Calculated properties

formula & space group & method & result \\
\hline
alpha′-gallium sesquisulfide & Cc & WC & unit cell volume (Z = 4) 424.8 Å³ \\
Pd5ScSi & P4/mmm & MS-PBEl & unit cell volume (7 atoms) 108.0 Å³ \\
rhombohedral germanium monotelluride & - & rev-vdW-DF2 & unit cell volume (hexagonal axes, Z = 3) 165.6 Å³ \\
As3CuPb2 & Cc & DFT (r2SCAN) & unit cell volume (Z = 4) 658.9 Å³ \\
LiIO3 & Pna21 & DFT (PBE) & unit cell volume 305.8 Å³; number of formula units Z 4 \\
Se5Ta & Cmcm & r2SCAN+D3(BJ) & unit cell volume (24 atoms) 593.3 Å³ \\
CuFeHf2O6 & P-1 & r2SCAN+U & unit cell volume 963.2 Å³; number of formula units Z 8 \\
Na4S8Sn3 & P-4 & DFT (r2SCAN) & unit cell volume 418.4 Å³; number of formula units Z 1 \\